[r2SCAN+rVV10] C26H26Br2CuN6O2S2 (space group P-1, triclinic): n(Br 4p) per atom summed over filled states = 5.7, occupied Br 4p band centre relative to the VBM = -1.22 eV
[DFT-r2SCAN] V3Nb2P2 (space group C2/m, monoclinic): n(Nb 4d) per atom summed over filled states = 4.4, occupied Nb 4d band center relative to the Fermi level = -2.53 eV, n(V 3d) per atom summed over filled states = 4.0, occupied V 3d band center relative to the Fermi level = -2.01 eV, n(P 3p) per atom summed over filled states = 3.6, occupied P 3p band center relative to the Fermi level = -5.14 eV